{"compound": "PdPt3Ga4", "space_group": "R3, No. 146", "method": "r²SCAN", "average imaginary part of the interband relative permittivity (800–2500 nm)": 28}
{"compound": "Pd2HfGa", "space_group": "Pmmn, No. 59", "method": "r²SCAN", "average imaginary part of the interband relative permittivity (800–2500 nm)": 25}
{"compound": "Ti2GaAl2", "space_group": "P4/m, No. 83", "method": "r²SCAN", "average imaginary part of the interband relative permittivity (800–2500 nm)": 37}
{"compound": "LaCoZn2Ga", "space_group": "P4/mmm, No. 123", "method": "r²SCAN", "average imaginary part of the interband relative permittivity (800–2500 nm)": 16}
{"compound": "SrPd6Al12", "space_group": "R-3m", "method": "r²SCAN", "average imaginary part of the interband relative permittivity (800–2500 nm)": 41}
{"compound": "YCu2GaAl", "space_group": "P4/nmm, No. 129", "method": "r²SCAN", "average imaginary part of the interband relative permittivity (800–2500 nm)": 29}
{"compound": "CaRhPN", "space_group": "P4/nmm, No. 129", "method": "r²SCAN", "average imaginary part of the interband relative permittivity (800–2500 nm)": 5.1}
{"compound": "Y2ScZrSb4", "space_group": "P2/m", "method": "r²SCAN+rVV10", "average imaginary part of the interband relative permittivity (800–2500 nm)": 9.4}
{"compound": "YRu2As2", "space_group": "I4/mmm", "method": "r²SCAN", "average imaginary part of the interband relative permittivity (800–2500 nm)": 22}
{"compound": "MgPt2", "space_group": "C2/m, No. 12", "method": "r²SCAN", "average imaginary part of the interband relative permittivity (800–2500 nm)": 49}
{"compound": "Mg3Ga2Al2", "space_group": "Immm", "method": "r²SCAN", "average imaginary part of the interband relative permittivity (800–2500 nm)": 55}
{"compound": "Ti2PdC", "space_group": "P63/mmc, No. 194", "method": "r²SCAN", "average imaginary part of the interband relative permittivity (800–2500 nm)": 35}
{"compound": "La4CoBi", "space_group": "C2/c", "method": "r²SCAN", "average imaginary part of the interband relative permittivity (800–2500 nm)": 34}
{"compound": "TiIr4Zn2Ga", "space_group": "P4/mmm, No. 123", "method": "r²SCAN", "average imaginary part of the interband relative permittivity (800–2500 nm)": 15}
{"compound": "AlHf4N2S", "space_group": "P-6m2", "method": "r²SCAN", "average imaginary part of the interband relative permittivity (800–2500 nm)": 33}
{"compound": "Y2CuGa3", "space_group": "P3m1", "method": "r²SCAN", "average imaginary part of the interband relative permittivity (800–2500 nm)": 27}
{"compound": "TiTaSi", "space_group": "Fddd, No. 70", "method": "r²SCAN", "average imaginary part of the interband relative permittivity (800–2500 nm)": 31}
{"compound": "Y3Rh9Sn3Si2", "space_group": "P-62m", "method": "r²SCAN", "average imaginary part of the interband relative permittivity (800–2500 nm)": 39}
{"compound": "Mg3FeAl9Si5", "space_group": "P-62m", "method": "r²SCAN", "average imaginary part of the interband relative permittivity (800–2500 nm)": 44}
{"compound": "Rh2PtSb", "space_group": "P4/mmm, No. 123", "method": "r²SCAN", "average imaginary part of the interband relative permittivity (800–2500 nm)": 24}
{"compound": "Ca7Ag3N2", "space_group": "Cmmm", "method": "r²SCAN", "average imaginary part of the interband relative permittivity (800–2500 nm)": 13}
{"compound": "HfZrO", "space_group": "P3m1, No. 156", "method": "r²SCAN", "average imaginary part of the interband relative permittivity (800–2500 nm)": 17}
{"compound": "Y4SnSeS2", "space_group": "P2/m", "method": "r²SCAN", "average imaginary part of the interband relative permittivity (800–2500 nm)": 16}
{"compound": "SrCu2P4", "space_group": "Fddd, No. 70", "method": "r²SCAN", "average imaginary part of the interband relative permittivity (800–2500 nm)": 6.0}